Task: estimate the r²SCAN+rVV10 result for cesium palladium telluride (Cs2Pd3Te4) (Fmmm) (evaluated at temperature T = 300 K).
Answer: median speed (heat carriers along the best direction) 0.99 km/s and median lifetime (heat carriers along the best direction) 10 ps

Task: estimate the r²SCAN+rVV10 result for aluminum selenide (AlSe) (P6_3mc) (evaluated at temperature T = 300 K).
Answer: median speed (heat carriers along the best direction) 2.1 km/s and median lifetime (heat carriers along the best direction) 37 ps

Task: estimate the r²SCAN+rVV10 result for tantalum nickel sulfide (TaNiS5) (Cmcm) (evaluated at temperature T = 300 K).
Answer: median speed (heat carriers along the best direction) 2.5 km/s and median lifetime (heat carriers along the best direction) 11 ps

Q: What does r²SCAN give for CaPdSeO6 (P312) (evaluated at temperature T = 600 K)?
A: The median speed (heat carriers along the best direction) is 2.9 km/s and the median lifetime (heat carriers along the best direction) is 5.2 ps.